Task: estimate the r²SCAN result for Ba3Au8 (Immm).
Answer: hull distance 24 meV per atom, crystal binding energy relative to isolated atoms 3.72 eV per atom, DOS at the Fermi level 0.27 per eV per atom, band-structure Sommerfeld coefficient γ_band 7.2 mJ/(mol K²), theoretical density 11.21 g/cm^3 and ΔHf (incl. SOC) -0.659 eV per atom

Q: What does r2SCAN+U give for monoclinic Cd2PtPuO6 (C2/m, no. 12)?
A: The hull distance is 186 meV per atom, the DOS at the Fermi level is 0.23 per eV per atom, the band-structure Sommerfeld coefficient γ_band is 5.5 mJ/(mol K²), the theoretical density is 8.76 g/cm^3 and the Fermi-level DOS including spin-orbit effects is 0.31 per eV per atom.

Q: What does r²SCAN give for hexagonal CaMg6Zr (P-6m2, no. 187)?
A: The hull distance is 75 meV per atom, the crystal binding energy relative to isolated atoms is 2.23 eV per atom, the DOS at the Fermi level is 0.71 per eV per atom, the band-structure Sommerfeld coefficient γ_band is 13.36 mJ/(mol K²) and the theoretical density is 2.41 g/cm^3.

Q: What does r²SCAN give for Cu9Al4 with Au on 7 of 36 Cu sites and Zn on 6 of 16 Al sites?
A: The relative volume change upon formation from the pure elements is -2.60 %, the ΔfH is -0.1980 eV/atom and the energy with respect to the most stable combination of other phases is 0.0098 eV/atom.

Task: estimate the r²SCAN result for orthorhombic VCr3Mn4 (Pmmm, no. 47).
Answer: hull distance 0.0 meV per atom, crystal binding energy relative to isolated atoms 3.57 eV per atom, DOS at the Fermi level 0.44 per eV per atom, band-structure Sommerfeld coefficient γ_band 8.24 mJ/(mol K²) and theoretical density 6.35 g/cm^3

Q: What does r²SCAN give for CaO2 (C2/c)?
A: The molar heat capacity at constant volume at 50 K is 5.4 J/(mol K), the molar heat capacity at constant volume at 100 K is 24.3 J/(mol K), the molar heat capacity at constant volume at 200 K is 49.5 J/(mol K), the molar heat capacity at constant volume at 298 K is 59.7 J/(mol K), the molar heat capacity at constant volume at 600 K is 69.9 J/(mol K) and the molar heat capacity at constant volume at 1000 K is 72.9 J/(mol K).

Task: estimate the r²SCAN result for tetragonal YTaGe (P4/nmm, no. 129).
Answer: hull distance 4 meV per atom, crystal binding energy relative to isolated atoms 6.02 eV per atom, DOS at the Fermi level 0.31 per eV per atom, band-structure Sommerfeld coefficient γ_band 2.16 mJ/(mol K²), theoretical density 8.98 g/cm^3 and ΔHf (incl. SOC) -0.696 eV per atom

Q: What does r²SCAN give for orthorhombic La2Rh3Sn5 (Ibam, no. 72)?
A: The vibrational entropy at 50 K is 58 J/(mol K), the vibrational entropy at 100 K is 162 J/(mol K), the vibrational entropy at 200 K is 310 J/(mol K), the vibrational entropy at 298 K is 405 J/(mol K), the vibrational entropy at 600 K is 576 J/(mol K) and the vibrational entropy at 1000 K is 703 J/(mol K).

Task: estimate the r2SCAN+U result for monoclinic Gd5V2O12 (C2, no. 5).
Answer: molar heat capacity at constant volume at 50 K 59 J/(mol K), molar heat capacity at constant volume at 100 K 156 J/(mol K), molar heat capacity at constant volume at 200 K 300 J/(mol K), molar heat capacity at constant volume at 298 K 374 J/(mol K), molar heat capacity at constant volume at 600 K 443 J/(mol K) and molar heat capacity at constant volume at 1000 K 462 J/(mol K)

Q: What does PBEsol+DMFT give for the (110) surface of Ti4NO (I41md) (12.3 Å film)?
A: The Sommerfeld coefficient is 29.070 mJ/(mol K²).

Task: estimate the PBEsol+DMFT result for Hf2NbTiN4 (Pmm2).
Answer: Sommerfeld coefficient 6.976 mJ/(mol K²)

Q: What does r²SCAN give for orthorhombic LaRhGe2 (Cmcm, no. 63)?
A: The hull distance is 0.0 meV per atom, the crystal binding energy relative to isolated atoms is 5.21 eV per atom, the DOS at the Fermi level is 0.44 per eV per atom, the band-structure Sommerfeld coefficient γ_band is 4.16 mJ/(mol K²) and the theoretical density is 7.77 g/cm^3.

Task: estimate the r²SCAN result for orthorhombic YMgGaS4 (Imma, no. 74).
Answer: molar heat capacity at constant volume at 50 K 33.6 J/(mol K), molar heat capacity at constant volume at 100 K 88.9 J/(mol K), molar heat capacity at constant volume at 200 K 142.1 J/(mol K), molar heat capacity at constant volume at 298 K 158.2 J/(mol K), molar heat capacity at constant volume at 600 K 170.1 J/(mol K) and molar heat capacity at constant volume at 1000 K 172.9 J/(mol K)

Q: What does r2SCAN+rVV10 give for monoclinic Ba6N3Se (P21/m, no. 11)?
A: The hull distance is 32 meV per atom, the crystal binding energy relative to isolated atoms is 4.03 eV per atom, the DOS at the Fermi level is 0.10 per eV per atom, the band-structure Sommerfeld coefficient γ_band is 2.4 mJ/(mol K²) and the theoretical density is 4.93 g/cm^3.

Q: What does r2SCAN+rVV10 give for orthorhombic Ag2SnSeS2 (Cmc21, no. 36)?
A: The molar heat capacity at constant volume at 50 K is 64.8 J/(mol K), the molar heat capacity at constant volume at 100 K is 101.4 J/(mol K), the molar heat capacity at constant volume at 200 K is 131.4 J/(mol K), the molar heat capacity at constant volume at 298 K is 140.4 J/(mol K), the molar heat capacity at constant volume at 600 K is 147.0 J/(mol K) and the molar heat capacity at constant volume at 1000 K is 148.8 J/(mol K).

Q: What does r2SCAN+rVV10 give for rhombohedral Rb4ScU3S8 (R-3m, no. 166)?
A: The hull distance is 11 meV per atom, the crystal binding energy relative to isolated atoms is 4.94 eV per atom, the DOS at the Fermi level is 0.18 per eV per atom, the band-structure Sommerfeld coefficient γ_band is 6.7 mJ/(mol K²), the theoretical density is 5.20 g/cm^3 and the ΔHf (incl. SOC) is -1.797 eV per atom.